Calculated properties

At the DFT-r2SCAN level, Ba$_{3}$Bi$_{2}$P$_{4}$O$_{16}$ (C2/c) shows a constant-volume heat capacity (Cv, 50 K) of 123 J/(mol K), a constant-volume heat capacity (Cv, 100 K) of 235 J/(mol K), a constant-volume heat capacity (Cv, 200 K) of 360 J/(mol K), a constant-volume heat capacity (Cv, 298 K) of 438 J/(mol K), a constant-volume heat capacity (Cv, 600 K) of 550 J/(mol K) and a constant-volume heat capacity (Cv, 1000 K) of 595 J/(mol K).

According to PBEsol+DMFT, the molybdenum indium carbide Mo$_{2}$In$_{2}$C (P6$_{3}$/mmc) has a Sommerfeld parameter γ of 5.480 mJ/(mol K²).

At the PBEsol+DMFT level, intermetallic Ti$_{2}$NbIn (Fm-3m) shows a Sommerfeld parameter γ of 9.364 mJ/(mol K²).

According to DFT-r2SCAN, intermetallic FePt$_{6}$Zn$_{5}$ (Immm) has an E above hull of 12 meV atom⁻¹, an atomization energy per atom of 4.41 eV per atom, a D(E$_{F}$) of 0.26 per eV per atom, an unrenormalised electronic heat capacity coefficient of 7.3 mJ/(mol K²), a crystallographic density D$_{x}$ of 15.19 g/cm³ and a ΔH$_{f}$ (incl. SOC) of -0.543 eV per atom.

According to PBEsol+DMFT, intermetallic Cr$_{8}$InGa (P4/m) (strained +1.5% in shear between [110] and [001]) has a Sommerfeld parameter γ of 26.22 mJ/(mol K²).

According to r2SCAN, quasi-harmonic to first order, at constant pressure, with the electrons' part, if any, the zinc scandium gallium oxide ZnScGaO$_{4}$ (R3m) has a heat capacity at constant pressure at room temperature (r2SCAN) of 135.1 J/(mol K).

According to a learned potential, harmonic, on a structure that the potential relaxed and DFT didn't, Ti$_{7}$Zn$_{8}$SiN$_{16}$ (P1) has an edge ratio ν$_{high}$/ν$_{low}$ of the lowest-lying vibrational band gap predicted by an ML potential (1 for a gapless spectrum) of 1.03, a ZPE (MLIP) of 75.4 meV atom⁻¹ and a vibrational entropy at 298 K from a machine-learning potential of 554 J/(mol K).

According to PBEsol+DMFT, the iron titanium silicide FeTi$_{2}$Si$_{2}$ (P4/mbm) (+1.5% biaxial strain parallel to (100)) has a Sommerfeld parameter γ of 17.030 mJ/(mol K²).